DFT results

[BLYP] Co4Ni2Al3In3 (I4/mmm, #139) (remark: another spin order may be lower): magnetic moment = 1.68 μB/formula unit
[r2SCAN+rVV10] Tl3AgI4 (I-43m): magnetic moment = 0.00 μB/formula unit
[DFT (PBEsol)] CoNi2CuSi4 (R-3m, #166): magnetic moment = 0.00 μB/formula unit
[r2SCAN+rVV10] B4AsP3 (P-43m, #215): magnetic moment = 0.00 μB/formula unit